{"formula": "pharmacolite (CaHAsO₄·2H₂O)", "case": "n-type carriers", "xc": "HSE06 with spin–orbit coupling", "absolute Seebeck coefficient S(T = 900 K) at doping level N = 1e+18 cm⁻³ [uV/K]": -552, "absolute Seebeck coefficient S(T = 900 K) at doping level N = 1e+19 cm⁻³ [uV/K]": -355, "absolute Seebeck coefficient S(T = 900 K) at doping level N = 1e+20 cm⁻³ [uV/K]": -170}
{"formula": "TiTa2O6", "sg": "C2/m", "xc": "r²SCAN+U", "total magnetic moment per atom [μB per atom]": 0.00}
{"formula": "monoclinic CuAgAu", "sg": "P2₁/m", "xc": "r²SCAN", "V/N [Å³ per atom]": 15.5}
{"formula": "monoclinic CrO(PO₄)", "sg": "Cc", "xc": "HSE06", "largest magnitude of the magnetisation integrated over one Cr-centred atomic sphere [μB]": 0.86, "largest magnitude of the magnetisation integrated over one O-centred atomic sphere [μB]": 0.22}
{"formula": "CsRbGd2Te4", "sg": "P-6m2", "xc": "r²SCAN+rVV10", "maximum sphere-projected spin moment [μB]": 7.03, "energy of the lowest competing magnetic order relative to the lowest altermagnetic order [meV per magnetic atom]": -1.4}
{"formula": "hexagonal Sc₂Si", "sg": "P6₃/mmc", "xc": "PBEsol", "V/N [Å³ per atom]": 18.5}
{"formula": "SrYCuTeS2", "sg": "Cmcm", "xc": "HSE06", "calculated smallest valence-to-conduction band separation at the same k-point [eV]": 1.50, "calculated E_gap with SO coupling [eV]": 1.42, "calculated minimum vertical band gap in the presence of SOC [eV]": 1.43}
{"formula": "orthorhombic Pb₄SSe₂Te", "sg": "F222", "case": "under biaxial strain of +1.5% in the (110) plane", "xc": "MS1", "calculated E_g (direct) [eV]": 0.315}
{"formula": "Ce2Ti2O5Se2", "sg": "I4/mmm", "xc": "r²SCAN", "Ti–O nearest-neighbor distance [Å]": 1.79, "Ce–O nearest-neighbor distance [Å]": 2.49, "Ce–Se nearest-neighbor distance [Å]": 2.97}
{"formula": "ZrGa₂/diamond(110)", "xc": "r²SCAN", "interface energy [J m⁻²]": 3.37}
{"formula": "AlP(100) [F4̄3m]/SrO₂(001) [I4/mmm] heterojunction", "xc": "r²SCAN+rVV10 with HSE06 band edges", "valence band discontinuity ΔE_v (positive if higher in the film) [eV]": 0.80, "conduction band discontinuity ΔE_c (positive if higher in the film) [eV]": -1.64}
{"formula": "C14H16N6NiO4S2", "sg": "P-1", "xc": "r²SCAN+rVV10", "elastic stiffness C11 [GPa]": 26.3, "elastic stiffness C12 [GPa]": 12.1, "elastic stiffness C13 [GPa]": 7.6, "elastic stiffness C22 [GPa]": 18.5, "elastic stiffness C23 [GPa]": 9.2, "elastic stiffness C33 [GPa]": 42.8}
{"formula": "orthorhombic Rb₂HgSe₂", "sg": "Ibam", "xc": "r²SCAN+rVV10", "V/N [Å³ per atom]": 34.8}
{"formula": "rhombohedral ordered Ga₀.₅Al₁.₅O₃", "sg": "R3", "case": "temperature: 300, grain: 20, mass of: Ga, mass: 27.0", "xc": "Boltzmann equation in r²SCAN, with Ga's mass set to 27", "r2SCAN Boltzmann-transport lattice thermal conductivity κ_lat at 300 K, averaged over x, y and z, with the mass of one element artificially changed [W/m-K]": 26.56, "r2SCAN Boltzmann-transport lattice thermal conductivity κ_l along the best-conducting direction at 300 K after mass substitution on one element [W/m-K]": 27.36, "lowest directional κ_L at 300 K (r2SCAN, phonon BTE, mass of one element altered) [W/m-K]": 26.16, "ratio of maximum to minimum directional lattice thermal conductivity at 300 K from the Boltzmann transport equation with r2SCAN and an altered atomic mass for one element": 1.05, "orientationally averaged lattice thermal conductivity κ_l at 300 K with monoisotopic elements and mass substitution on one species (Peierls–Boltzmann equation, r2SCAN) [W/m-K]": 26.64, "average phonon linewidth-to-frequency ratio at 300 K from the r2SCAN Boltzmann transport equation with the mass of one element modified [%]": 0.89}
{"formula": "orthorhombic Y₂CoSn₆", "sg": "Cmmm", "xc": "r²SCAN", "interband ε_2 averaged over 800–2500 nm": 29}
{"formula": "triclinic FeCo₄Ni₇", "sg": "P1̄", "case": "(001) surface, 18.0 Å thick", "xc": "HSE03", "electronic density of states near the Fermi level (within about 0.2 eV) [states/eV per atom]": 0.246, "spin polarization around the Fermi energy [%]": -0.44, "largest on-site spin moment [μB]": 3.378}
{"formula": "triclinic C₁₄H₁₅N₃O₅S₂", "sg": "P1", "xc": "r²SCAN+rVV10", "energy offset between the first and second valence bands [eV]": 0.02}
{"formula": "BaWTeO5F2", "sg": "P21/c", "case": "La on Ba's site", "xc": "r²SCAN with HSE06 band edges", "remark": "further charges may be stable", "no. of unpaired electrons for defect charge +1": 0.00, "no. of unpaired electrons for defect charge 0": 1}
{"formula": "Ti2MoCu", "sg": "P4/mmm", "xc": "BEEF-vdW", "electronic density of states near the Fermi level (within about 0.4 eV) [states/eV per atom]": 1.004}
{"formula": "monoclinic La₃Au₂As₄", "sg": "C2/m", "xc": "r²SCAN+rVV10", "elastic stiffness C11 [GPa]": 87.7, "elastic stiffness C12 [GPa]": 62.6, "elastic stiffness C13 [GPa]": 58.1, "elastic stiffness C33 [GPa]": 125}
{"formula": "orthorhombic YPd₂Ge", "sg": "Pnma", "xc": "r²SCAN", "ratio of absorption cross-section to particle volume for a small sphere suspended in water at wavelengths of 400 to 700 nm [μm²/μm³]": 17, "ratio of absorption cross-section to particle volume for a small sphere suspended in water at wavelengths of 700 to 1350 nm [μm²/μm³]": 4.8}
{"formula": "hexagonal Hf₃RhPd₂Al₃", "sg": "P6̄2m", "xc": "r²SCAN", "hafnium 5d occupation number per atom": 2.9, "occupied Hf 5d band center relative to the Fermi level [eV]": -2.55, "rhodium 4d occupation number per atom": 8.4, "occupied Rh 4d band center relative to the Fermi level [eV]": -3.04, "palladium 4d occupation number per atom": 9.1, "occupied Pd 4d band center relative to the Fermi level [eV]": -4.22}
{"formula": "BaF2", "sg": "P4/nmm", "case": "-0.5% uniaxial strain along [110]", "xc": "HSE06", "lattice constant a [Å]": 4.043, "lattice parameter c [Å]": 6.742, "mass density [g/cm³]": 5.284, "nearest-neighbor distance averaged over all atoms [Å]": 2.608, "shortest Ba–X distance (X in the first shell) [Å]": 2.595, "d_max from Ba to its first coordination shell [Å]": 2.993, "experiment": "unstrained BaF2 (CaF2 type, Fm-3m): density = 4.893 g/cm³"}
{"formula": "tetragonal MgIr₂Ga", "sg": "P4/mmm", "xc": "r²SCAN", "bulk modulus K [GPa]": 208}
{"formula": "monoclinic NbV₅C₃", "sg": "C2/m", "xc": "r²SCAN", "EFG V_zz (Nb) [×10²¹ V/m²]": 15.3, "Nb quadrupolar asymmetry parameter η_Q": 0.91, "Nb quadrupolar coupling magnitude [MHz]": 118, "highest Nb NQR frequency [MHz]": 18.4}
{"formula": "monoclinic Cs₂K₃OsO₆", "sg": "C2/m", "xc": "HSE06", "calculated VBM–CBM gap [eV]": 1.42}
{"formula": "hexagonal LaIr₂Al₃", "sg": "P6/mmm", "xc": "MACE-MPA-0 (machine-learned potential)", "lowest zone-center optical phonon frequency (negative if imaginary) [cm-1]": 63.18}
{"formula": "Y3Pt2Si4", "sg": "C2/m", "xc": "r²SCAN", "Re ε_r at 633 nm wavelength": -2.4, "ε_2 at 633 nm": 13}
{"formula": "tetragonal Ni₂MnGa", "sg": "I4/mmm", "xc": "r²SCAN", "phonon free energy at 50 K [meV per atom]": 35, "phonon free energy at 100 K [meV per atom]": 33, "phonon free energy at 200 K [meV per atom]": 18, "phonon free energy at 298 K [meV per atom]": -7, "phonon free energy at 600 K [meV per atom]": -128, "phonon free energy at 1000 K [meV per atom]": -346}
{"formula": "orthorhombic BaGe", "sg": "Cmcm", "case": "spin-orbit: if heavy", "xc": "r²SCAN with the coupling to phonons", "γ (r2SCAN, with SOC correction if any) [mJ/(mol K²)]": 1.38}
{"formula": "Ca2Nb2O7", "sg": "Fd-3m", "case": "electrons", "xc": "r²SCAN with spin–orbit coupling", "absolute Seebeck coefficient S(T = 300 K) at doping level N = 1e+18 cm⁻³ [uV/K]": -510, "absolute Seebeck coefficient S(T = 300 K) at doping level N = 1e+19 cm⁻³ [uV/K]": -314, "absolute Seebeck coefficient S(T = 300 K) at doping level N = 1e+20 cm⁻³ [uV/K]": -140, "absolute Seebeck coefficient S(T = 300 K) at doping level N = 1e+21 cm⁻³ [uV/K]": -59}
{"formula": "Li2YbSnO4", "sg": "Imm2", "xc": "r²SCAN", "total DOS at the Fermi energy calculated with SOC [per eV per atom]": 0.57}